Formula & Symmetry & Theory & Result \\
\hline
RbICl & R$\bar{3}$, no. 148 & DFT-PBE & conventional cell volume (hexagonal axes) 3399 Å³; number of formula units Z 18 \\
Ca$_{2}$Ir$_{2}$Al & C2/c, no. 15 & DFT-r2SCAN & cell volume (20 atoms) 416.8 Å³ \\
PtAs$_{2}$ & Pa$\bar{3}$, no. 205 & DFT-r2SCAN & unit cell volume 217.1 Å³; number of formula units Z 4; volume per atom 18.09 Å³ \\
Hg2Zn3SSe4 & R3m & PET-OMat-S (machine-learned potential) & cell volume V (hexagonal axes, 30 atoms) 768.6 Å³ \\
B2 AlSb & - & DFT-r2SCAN & volume of the unit cell 43.94 Å³; number of atoms in the cell 2 \\
HfMoI$_{7}$ & Cm, no. 8 & r2SCAN+rVV10 & volume of the conventional unit cell (36 atoms) 1366 Å³ \\
LiPd$_{7}$ & Fm$\bar{3}$m, no. 225 & DFT-PBE & conventional cell volume 483.8 Å³; number of formula units Z 4 \\
Ag$_{6}$AuGa & P4/mmm, no. 123 & DFT-r2SCAN & cell volume (Z = 1) 137.1 Å³; volume per atom 17.14 Å³ \\
ZnGa$_{3}$ & Pm$\bar{3}$m, no. 221 & DFT-r2SCAN & unit-cell volume (4 atoms) 67.52 Å³ \\
B2 CoAl & Pm-3m & DFT-PBE & cell volume V (Z = 1) 23.32 Å³ \\
Sc$_{2}$RuNi & P4/mmm, no. 123 & DFT-PBEsol & unit cell volume (4 atoms) 62.25 Å³ \\
ZrNbMo$_{2}$N$_{4}$ & P2/m, no. 10 & DFT-r2SCAN & unit-cell volume 85.72 Å³; number of atoms in the cell 8 \\
Li$_{3}$V$_{4}$O$_{12}$ & P$\bar{1}$, no. 2 & r2SCAN+rVV10 & conventional cell volume 375.1 Å³; number of atoms in the cell 38; volume per atom 9.870 Å³ \\
ferroelectric LiTaO$_{3}$ & - & DFT (LDA) & conventional cell volume (hexagonal axes) 306.6 Å³; number of atoms in the cell 30; volume per atom 10.22 Å³ \\
PdCuAu & Cmcm & DFT-r2SCAN & unit cell volume (12 atoms) 177.0 Å³ \\
Pd$_{3}$Cd & R$\bar{3}$m, no. 166 & DFT-HSE06 & volume of the unit cell (hexagonal axes) 191.7 Å³; number of formula units Z 3 \\
half-Heusler LiCdSb & - & PET-MAD-S 1.6 (machine-learned potential) & volume of the conventional unit cell 297.5 Å³; number of formula units Z 4 \\
B4Al2Sb2PN3 & Pm & DFT-PBEsol & cell volume 162.2 Å³; number of formula units Z 1 \\
MnIrGe & P$\bar{6}$2m, no. 189 & DFT-r2SCAN & unit cell volume 135.2 Å³; number of atoms in the cell 9 \\
ZnFe$_{2}$O$_{4}$ & R3m, no. 160 & r2SCAN+U & conventional cell volume (hexagonal axes, Z = 6) 449.4 Å³; volume per atom 10.70 Å³ \\
NaRa$_{2}$NpO$_{6}$ & Fm$\bar{3}$m, no. 225 & DFT-r2SCAN & unit cell volume 654.8 Å³; number of formula units Z 4; volume per atom 16.37 Å³ \\
Cu$_{8}$Sn & I4/mmm, no. 139 & r2SCAN+D3(BJ) & cell volume V (18 atoms) 221.2 Å³ \\
Cs$_{2}$AuBr & P4/mmm, no. 123 & DFT (LDA) & unit cell volume (4 atoms) 131.8 Å³ \\
Mo$_{4}$Se$_{5}$S$_{3}$ & Cm, no. 8 & GFN1-xTB (tight binding) & cell volume V 460.7 Å³; number of formula units Z 2 \\